Calculated properties

With r²SCAN, we obtain for Zr10IrSb5 in I422 a shear modulus of 56.6 GPa, a modulus of elasticity in tension of 148 GPa, a ν of 0.30, a density ρ of 8.17 g/cm3, a modulus of hydrostatic compression of 123 GPa and an AU of 0.53.